First-principles data

Cl₃K₂Rb [Immm], (010) surface, 9.5 Å thin film by r²SCAN → surface energy σ 0.14 J/m²
CuAu-ordered copper indium disulfide [P4̄m2], (001) surface by r²SCAN (remark: may be polar) → surface energy σ 1.18 J/m²
CoGeIrTi [I4̄m2], (100) surface, 3.8 Å thin film by r²SCAN+rVV10 → surface energy σ 2.33 J/m²
Ge₆Mo₂W [Immm], (010) surface, 16.4 Å thin film by r²SCAN → surface energy σ 1.60 J/m²
Fe₉Mn₃Rh [P1], (11̄2) surface by r²SCAN → surface energy σ 2.14 J/m²
Ag₂CuGeS₄ [I4̄], (110) surface, top layer half a plane of AgCu, then S by r²SCAN → surface energy σ 0.57 J/m²
L21 Co₂SnZr, (110) surface by r²SCAN → surface energy σ 1.95 J/m²
γ-Ca2SiO4 [Pnma], (010) surface by r²SCAN → surface energy σ 1.20 J/m²
Ag₂Au₃Mg [Cmmm], (131) surface by r²SCAN → surface energy σ 0.90 J/m²
H₆NdRh₃ [Cm], (100) surface by r²SCAN → surface energy σ 0.72 J/m²
AsCs₃Te₄ [Pnma], (102) surface by r²SCAN+rVV10 → surface energy σ 0.30 J/m²
Ag4HgGe2S7 [Cc], (11-1) surface by r²SCAN (remark: may be polar) → surface energy σ 0.32 J/m²
Mg₂PtSn [P4/mmm], (110) surface, 8.9 Å thin film by vdW-DF2 → surface energy σ 0.59 J/m²
B₄Mn₂Mo [Immm], (112) surface by r²SCAN → surface energy σ 1.98 J/m²
NbW3Mo [Fmm2], (010) surface, 4.5 Å film by r²SCAN+SOC (remark: doubtful: it includes the strain energy of another functional's geometry) → surface energy σ 3.11 J/m²
Sr2CN2F2 [P-3m1], (11-20) surface, 4.0 Å film by optB88-vdW (remark: doubtful: it includes the strain energy of another functional's geometry) → surface energy σ 0.67 J/m²